Calculated properties

Calculations on Rb5AgO2S (space group P4/mmm) with GGA-PBEsol yield a unit cell volume (Z = 1) of 279.3 Å³.

Calculations on wurtzite BP with MS2 yield a unit cell volume (Z = 2) of 46.43 Å³.

Calculations on ZrTi$_3$S$_8$ (zirconium titanium sulfide) (space group P2/m) with r2SCAN+D3(BJ) yield a volume of the unit cell of 247.6 Å³, a number of formula units Z of 1 and a volume per atom of 20.63 Å³.

With HSE, we obtain for TiMo5 (space group Cmmm) a conventional cell volume of 184.5 Å³ and a number of formula units Z of 2.